Computed values

Task: estimate the r²SCAN+rVV10 result for Li5Sr3Cd2 (Cmmm) (remark: the magnetic order is undecided).
Answer: total magnetic moment 0.69 μB/formula unit

Q: What does HSE06 hybrid DFT give for Pb2(C2O4)Cl2 (C2/m)?
A: The total magnetic moment is 0.00 μB/formula unit.

Q: What does r²SCAN+rVV10 give for ZnMnCrTe3 (P3m1)?
A: The total magnetic moment is 4.36 μB/formula unit.

Q: What does r2SCAN meta-GGA give for SrOsO3 (Pm-3m)?
A: The total magnetic moment is 0.00 μB/formula unit.

Task: estimate the r2SCAN meta-GGA result for Li3UV2S6 (C2/m).
Answer: total magnetic moment 7.00 μB/formula unit

Task: estimate the BEEF-vdW result for CrMnNi4 (Amm2) (remark: doubtful; another spin order may be lower).
Answer: total magnetic moment 1.73 μB/formula unit

Task: estimate the rev-vdW-DF2 result for Re3S3SeTe2 (Cm) (remark: another spin order may be lower).
Answer: total magnetic moment 0.95 μB/formula unit

Task: estimate the r2SCAN meta-GGA result for La2Fe6Co6P7 (P-6).
Answer: total magnetic moment 3.72 μB/formula unit

Task: estimate the r2SCAN meta-GGA result for HfAl3Si (Pmma).
Answer: total magnetic moment 0.00 μB/formula unit

Task: estimate the r2SCAN meta-GGA result for Fe8NiPt7 (P4/mmm).
Answer: total magnetic moment 28.53 μB/formula unit

Task: estimate the r2SCAN meta-GGA result for BaCrO2 (Cmcm).
Answer: total magnetic moment 0.00 μB/formula unit

Task: estimate the r2SCAN meta-GGA result for La2MoO6 (P212121).
Answer: total magnetic moment 0.00 μB/formula unit

Task: estimate the r2SCAN meta-GGA result for TiCd2Sb (P4/nmm) (remark: the magnetic order is undecided).
Answer: total magnetic moment 0.82 μB/formula unit

Task: estimate the r2SCAN meta-GGA result for HfTi2Cr3Ge3 (Amm2).
Answer: total magnetic moment 5.55 μB/formula unit

Task: estimate the PBEsol+SOC result for Rb3OsS4 (I4/mmm).
Answer: total magnetic moment 0.34 μB/formula unit

Q: What does GGA-PBE give for La2CoNiZn2 (Pmc21)?
A: The total magnetic moment is 0.00 μB/formula unit.